| Formula | Symmetry | Theory | Remark | ΔH_mix relative to Nb₃Sn (Pm-3n) and Nb₃Pb (Pm-3n) [meV atom⁻¹] |
|---|---|---|---|---|
| Nb6 Pb1 Sn1 | Pm-3, no. 200 | PET-MAD-S 1.6 (machine-learned potential) | doubtful: the cell and its end members may not have kept one structure | 1.989 |